First-principles data

orthorhombic Al₂MnBO₆ in Pnma by HSE06 -> unit cell volume (Z = 4) 346.8 Å³
M'-TaYO₄ in P2/c by r²SCAN -> unit cell volume 147.2 Å³, number of formula units Z 2
calcite-type FeBO₃ by r²SCANh -> unit cell volume (hexagonal axes, Z = 6) 266.7 Å³
monoclinic FrCl₅ in C2/m by r²SCAN+rVV10 -> unit cell volume 369.1 Å³, number of formula units Z 2